## orthorhombic scandium vanadium oxide (ScV2O6) in Pnc2, no. 30
r²SCAN+U results
cell volume (36 atoms): 365.4 Å³
volume per atom: 10.15 Å³

## L21 Ni2VGa
DFT (r2SCAN) results
cell volume V: 189.3 Å³
number of formula units Z: 4
volume per atom: 11.83 Å³

## monoclinic C12H10Cl2HgN4O2 in P2/c, no. 13
r²SCAN+rVV10 results
unit cell volume (62 atoms): 690.1 Å³

## Ge3WN6 in P-6m2
DFT (r2SCAN) results
volume of the unit cell: 250.6 Å³
number of formula units Z: 2